DFT results

When rutile-type tungsten dioxide is calculated with RPBE, the volume of the conventional unit cell (6 atoms) is 68.58 Å³.
We ran PET-MAD-S 1.6 (machine-learned potential) on Ta3W2Mo2 [Fmmm] and found that its volume of the conventional unit cell (28 atoms) is 467.2 Å³.
We ran MACE-MPA-0 (machine-learned potential) on PtMo [#123] and found that its volume of the conventional unit cell (Z = 1) is 30.83 Å³.
We ran GGA-PBEsol on CdZnSb8 [#2] and found that its volume of the conventional unit cell is 293.1 Å³, its number of atoms in the cell is 10 and its volume per atom is 29.31 Å³.
We ran SevenNet-0 (machine-learned potential) on CuSrSi [#187] and found that its volume of the conventional unit cell is 68.86 Å³ and its number of formula units Z is 1.
We ran MS2 on Na2LaBiS4 [P2/m] and found that its volume of the conventional unit cell (8 atoms) is 194.6 Å³ and its volume per atom is 24.33 Å³.
When Mn5Si2Al [I4/mmm] is calculated with GGA-PBEsol, the volume of the conventional unit cell (16 atoms) is 176.9 Å³.
When MoSn11Sr4O16 [#1] is calculated with r²SCAN, the volume of the conventional unit cell (32 atoms) is 583.0 Å³ and the volume per atom is 18.22 Å³.
We ran r2SCAN+rVV10 on IrTe2Cl [P21/m] and found that its volume of the conventional unit cell (8 atoms) is 212.2 Å³ and its volume per atom is 26.53 Å³.
We ran vdW-DF-C09 on TiSnBa2O6 [#225] and found that its volume of the conventional unit cell (40 atoms) is 537.8 Å³.
We ran PET-MAD-S 1.6 (machine-learned potential) on AlAg [#187] and found that its volume of the conventional unit cell (2 atoms) is 33.10 Å³.
We ran MACE-MPA-0 (machine-learned potential) on Al5Ir2NiCo2 [#2] and found that its volume of the conventional unit cell (Z = 2) is 253.3 Å³.
We ran GGA-PBE on alpha-Zr [P63/mmc] and found that its volume of the conventional unit cell (2 atoms) is 46.82 Å³.
We ran GGA-PBEsol on CoMoNb2 [#123] and found that its volume of the conventional unit cell (Z = 1) is 60.28 Å³.
When AuWTa [#129] is calculated with GGA-PBEsol, the volume of the conventional unit cell is 99.66 Å³, the number of atoms in the cell is 6 and the volume per atom is 16.61 Å³.
We ran SevenNet-l3i5 (machine-learned potential) on RuPd [#164] and found that its volume of the conventional unit cell is 118.4 Å³ and its number of formula units Z is 4.
We ran r²SCAN on LiReO4 [C2221] and found that its volume of the conventional unit cell (Z = 4) is 596.9 Å³.
When m-zirconia is calculated with GGA-PBEsol, the volume of the conventional unit cell is 139.8 Å³ and the number of formula units Z is 4.
We ran r²SCAN on AlVNb2 [#131] and found that its volume of the conventional unit cell (8 atoms) is 132.6 Å³ and its volume per atom is 16.58 Å³.
We ran SOGGA11 on Ca6SeTe5 [#12] and found that its volume of the conventional unit cell (24 atoms) is 762.8 Å³.
When Ga2MgTe4 [#82] is calculated with r2SCAN+rVV10, the volume of the conventional unit cell (Z = 2) is 446.7 Å³.
We ran r2SCAN+rVV10 on Cs3FrCl4 [#229] and found that its volume of the conventional unit cell (Z = 2) is 554.9 Å³.
We ran r²SCAN on NbMgYCaO6 [#4] and found that its volume of the conventional unit cell (20 atoms) is 235.6 Å³ and its volume per atom is 11.78 Å³.
When orthorhombic NiTiSi [#62] is calculated with GGA-PBEsol, the volume of the conventional unit cell is 153.7 Å³, the number of formula units Z is 4 and the volume per atom is 12.81 Å³.
We ran rVV10 on Mo2TaSnS8 [Amm2] and found that its volume of the conventional unit cell is 981.7 Å³ and its number of atoms in the cell is 48.
We ran PET-OMAD-S (machine-learned potential) on Al5N3PAs [#44] and found that its volume of the conventional unit cell (20 atoms) is 281.9 Å³.
We ran GGA-PBEsol on BiLiSr [#187] and found that its volume of the conventional unit cell is 88.33 Å³ and its number of atoms in the cell is 3.
We ran PET-OMat-S (machine-learned potential) on BiCo4Mn4Sb3 [#215] and found that its volume of the conventional unit cell (Z = 1) is 200.5 Å³.
We ran r2SCAN+rVV10 on HgSnGeAs2 [Imma] and found that its volume of the conventional unit cell is 544.8 Å³ and its number of atoms in the cell is 20.
When SiSn [#164] is calculated with GFN1-xTB (tight binding), the volume of the conventional unit cell is 105.4 Å³ and the number of atoms in the cell is 4.
We ran r2SCAN+rVV10 on MoZn3N4 [#31] and found that its volume of the conventional unit cell (Z = 2) is 191.8 Å³.
When TiHfP [#189] is calculated with r²SCAN, the volume of the conventional unit cell is 143.9 Å³ and the number of formula units Z is 3.